YMgNi4 in F-43m was studied in PBEsol+DMFT at 600 K with a fixed double counting, where its smaller of the magnetic-ion shares of the valence and conduction band edge states in DMFT, taken as 0 when no gap exists or a wide band sets it equals 0.00 %.
Zr on Y's site in YAg2GaS4 in P1 (site 1a at 0.38 0.59 0.97, in the growth that favours it most) was studied in r²SCAN with HSE06 band edges, where its formation energy in the +1 charge state with the Fermi level at the valence band maximum equals -0.57 eV.
A neutral O monovacancy in Ti₄C₃O in Cmmm (O-rich regime) was studied in r²SCAN, where its formation energy before geometry optimization equals 5.32 eV and its total magnetic moment change ΔM equals 0.0 μ_B.
Within r²SCAN, YAgSb2 in P4/nmm is found to have an energy below which phonons contribute half of the electrical resistivity at 77 K of 14 meV.
BaWS₄ in I4₁/a was studied in r²SCAN+rVV10, where its energy above hull (E_hull) equals 102 meV per atom, its cohesive energy per atom equals 5.03 eV/atom, its calculated density equals 4.42 g/cm3 and its ΔEf with SOC equals -1.195 eV/atom.
Substitutional Sn on the Si site in glassy Si₂N₂O (mean across sites) was studied in HSE (remark: this method missed its lab check in oxides; a learned potential made the glass), where its vertical transition level (-1 → 0) relative to the valence band maximum equals 1.88 eV, its vertical CTL (-1 → 0) depth from the CBM equals 2.80 eV, its vertical transition level (-2 → -1) relative to the valence band maximum equals 1.87 eV and its vertical CTL (-2 → -1) depth from the CBM equals 2.91 eV.
An atomically thin sheet of MnSnSe₄ in P2/m (3 ML) was studied in rVV10, where its energy of cleavage equals 0.43 J m⁻².
Within r²SCAN, potassium metathioborate in R3̄c is found to have an electric field gradient Vzz at K of -0.36 ×10²¹ V/m², a ηQ(K) of 0.70, a K quadrupolar coupling constant CQ (absolute value) of 0.531 MHz, a position of the highest-frequency peak in the potassium NQR spectrum of 0.287 MHz, an electric field gradient Vzz at B of 2.36 ×10²¹ V/m² and a ηQ(B) of 0.41.
Within r²SCAN+U, Rb₂CoNp₃O₁₂ in P1 is found to have a V/N of 17.4 A^3/atom.
KPrSeS in R3m was studied in r²SCAN+rVV10 shifted to the HSE06 gap, where its n⊥c (λ = 589 nm) equals 2.43 and its refractive index for 589 nm light polarised parallel to the c-axis equals 2.26.
Ag on Zn's site next to interstitial Li in wurtzite ZnO in P63mc was studied in r²SCAN, where its binding energy Eb (positive if bound) for Ag_Zn× + Liᵢ• → (Ag_Zn-Liᵢ)• equals 0.36 eV and its binding energy Eb (positive if bound) for Ag_Zn′ + Liᵢ• → (Ag_Zn-Liᵢ)× equals 0.83 eV.
CdBeSeS in Cc was studied in HSE, where its calculated minimum direct band gap equals 3.05 eV.